formula & space group & theory & result \\
\hline
PbMg₄Te₃Se₂ & C2/m, No. 12 & PET-OMAD-S (machine-learned potential) & volume of the unit cell (20 atoms) 499.0 Å³; volume per atom 24.95 Å³ \\
Cu2Al3 & Fmmm & DFT-r2SCAN & unit cell volume (Z = 4) 275.5 Å³ \\
Sc₂Ge₂Te₇ & C2/m, No. 12 & DFT-r2SCAN & conventional cell volume 770.2 Å³; number of formula units Z 2; volume per atom 35.01 Å³ \\
HfNb₃N₄ & P6̄m2, No. 187 & PET-MAD-S 1.6 (machine-learned potential) & conventional cell volume 87.04 Å³; number of formula units Z 1 \\
La2CoIn8 & P4/mmm & DFT-PBEsol & cell volume 262.2 Å³; number of atoms in the cell 11 \\
Sc₄CuSeS₂ & P2/m, No. 10 & DFT-PBEsol & unit cell volume 143.6 Å³; number of atoms in the cell 8; volume per atom 17.95 Å³ \\
NbW₃S₃Se₅ & Pm, No. 6 & GFN1-xTB (tight binding) & unit-cell volume 213.7 Å³; number of atoms in the cell 12; volume per atom 17.80 Å³ \\
ScPd₂Sb & Fm3̄m, No. 225 & r2SCAN+rVV10 & unit-cell volume 279.8 Å³; number of atoms in the cell 16; volume per atom 17.49 Å³ \\
MgAu₅Sn & P4/mmm, No. 123 & DFT-HSE06 & unit-cell volume 136.7 Å³; number of atoms in the cell 7 \\
SiSn & R3m, No. 160 & DFT-PBEsol & unit-cell volume (hexagonal axes) 807.2 Å³; number of atoms in the cell 30 \\
Ag₄AsCl & R3̄m, No. 166 & DFT-PBEsol & unit cell volume (hexagonal axes) 344.2 Å³; number of formula units Z 3 \\
BaLa₃As₃S & P6̄m2, No. 187 & DFT-PBEsol & cell volume V (8 atoms) 270.1 Å³ \\
ScIrTe & F4̄3m, No. 216 & DFT-r2SCAN & unit cell volume 250.3 Å³; number of formula units Z 4; volume per atom 20.86 Å³ \\
Na₅SbO₅ & C2/m, No. 12 & DFT-r2SCAN & cell volume V (Z = 2) 284.9 Å³ \\
ilmenite-type NaBiO₃ & - & r2SCANh & unit cell volume (hexagonal axes, Z = 6) 424.8 Å³ \\
KNaBi2Ti4O12 & Amm2 & DFT-r2SCAN & unit-cell volume 513.2 Å³; number of formula units Z 2 \\
Ag₂CdSnTe₄ & I4̄2m, No. 121 & PET-OMat-S (machine-learned potential) & volume of the unit cell 559.1 Å³; number of formula units Z 2 \\
InGa₂Al₂P₅ & I4̄m2, No. 119 & DFT-PBEsol & unit cell volume 424.9 Å³; number of formula units Z 2 \\
NbNi₂Al & P6₃/mmc, No. 194 & PET-OMat-S (machine-learned potential) & unit cell volume 109.5 Å³; number of formula units Z 2 \\
Li₂La₂Sb₂O & I4/mmm, No. 139 & DFT-r2SCAN & unit cell volume 336.8 Å³; number of atoms in the cell 14 \\
MgLa₂Y & P4/mmm, No. 123 & optB88-vdW & unit-cell volume 129.5 Å³; number of formula units Z 1 \\
C15 TaBe₂ & - & DFT-r2SCAN & unit cell volume 275.8 Å³; number of formula units Z 8; volume per atom 11.49 Å³ \\
La3IrO6 & R-3c & DFT-HSE06 & unit-cell volume (hexagonal axes, Z = 6) 895.2 Å³ \\
BaPbRu₂O₆ & P4/mmm, No. 123 & MACE-MPA-0 (machine-learned potential) & volume of the unit cell 131.4 Å³; number of formula units Z 1 \\